{"formula": "hexagonal CoMnSi", "xc": "DFT (r2SCAN)", "Vzz at the Mn nucleus [×10²¹ V/m²]": -2.58, "asymmetry parameter η of the Mn EFG tensor": 0.00, "Mn NQCC (absolute value) [MHz]": 20.6, "frequency of the uppermost Mn NQR line [MHz]": 6.17, "Vzz at the Co nucleus [×10²¹ V/m²]": 6.58, "asymmetry parameter η of the Co EFG tensor": 0.00}
{"formula": "WV4Zr", "sg": "F-43m", "xc": "DFT (r2SCAN)", "CIELAB lightness L*": 84, "CIE 1976 a* coordinate": -2, "b* (CIELAB color)": 2, "CIELAB chroma C*": 3}
{"formula": "Ti3AlC2", "sg": "P63/mmc", "xc": "PBEsol+DMFT", "maximum dynamically screened moment of a d shell in the paramagnetic state [μB]": 0.083, "maximum short-time (τ = 0) d-shell moment [μB]": 1.532, "quasiparticle mass enhancement 1/Z": 1.089}
{"formula": "C4H14MgN2O10P2", "sg": "P21", "xc": "r2SCAN+rVV10", "valence-band density-of-states effective mass [m0]": 12, "effective DOS Nv (T = 300 K) [cm⁻³]": 1e+21, "energy separation between the two highest valence bands [eV]": 0.00}